1. a-Al0.7Zr0.3O1.2N0.3 on a 4H-SiC substrate: r2SCAN with hybrid band edges (remark: a learned potential made the glass; this method failed a lab check: barrier for electrons) electron barrier 0.598 eV
2. RhLa2Ca2 (P4/mmm, No. 123): PBEsol+DMFT largest lasting moment of a d shell in the paramagnet 0.033 μB, largest instantaneous moment of a d shell 1.127 μB, mass enhancement of the quasiparticles 1.005
3. Cr2AuSbO4 (P3, No. 143): r2SCAN+U+rVV10 formation energy -1.75 eV per atom
4. (11-1) Cr2NiAg2S6 surface (C2/m, No. 12), S termination above AgCr: r²SCAN tensile surface stress averaged over directions 0.1 N/m
5. RuSe2 (Pa-3): r²SCAN bulk modulus 149 GPa
6. TiNbCN (I-4m2): BLYP density of states within about 0.2 eV of the Fermi level 0.386 states/eV per atom
7. BiZnPd6Ba2 (C2/m, No. 12): r²SCAN electrons per atom (filled shells, Ba 5p) 6.0, band centre from the Fermi level (filled shells, Ba 5p) -13.58 eV, electrons per atom (filled shells, Pd 4d) 9.5, band centre from the Fermi level (filled shells, Pd 4d) -2.58 eV, electrons per atom (filled shells, Zn 3d) 10, band centre from the Fermi level (filled shells, Zn 3d) -7.04 eV
8. yttrium monoaluminate (Pnma, No. 62): r²SCAN elastic constant (C44) 147 GPa, elastic constant (C55) 106 GPa, elastic constant (C66) 170 GPa
9. 2-manganese tetraphosphide (P-1, No. 2), S_{P}, Wyck. 2i, x/a = 0.24, y/b = 0.83, z/c = 0.12: r2SCAN with HSE06 band edges transition level above valence band (+1/0) 0.88 eV, transition level below conduction band (+1/0) 0.66 eV
10. Pt5W (R32, No. 155): r²SCAN calculated band gap 0.00 eV
11. AlRbP2O7 (P-1, No. 2): r²SCAN energy above hull 0.0 meV/atom, cohesive energy 5.53 eV/atom, density 3.38 g/cm³
12. (11-20) Al2CuNi2 surface (P3m1, No. 156), 7.9 Å thick layer: vdW-DF2 (remark: doubtful: it includes the strain energy of another functional's geometry) surface energy 1.30 J/m²